First-principles data

Calculations on K2MnCr2Te6 (C2/m) with r2SCAN+rVV10 yield a states at Fermi level with spin-orbit coupling of 0.27 per eV per atom.
With LDA, we obtain for O1 P2 S2 (No. 12) (remark: doubtful: it includes the strain energy of another functional's geometry) an energy of formation of -0.71 eV per atom.
Calculations on Ga2 Pd3 Sr3 (No. 63) with r2SCAN yield a reflectance (450 nm) of 48 %, a reflectance (550 nm) of 58 %, a reflectance (633 nm) of 61 % and a reflectance (650 nm) of 62 %.
Calculations on C$_{9}$H$_{8}$MnO$_{8}$ (No. 2) with r2SCAN+rVV10 yield a hole mass (along c) of 4.1 m_e.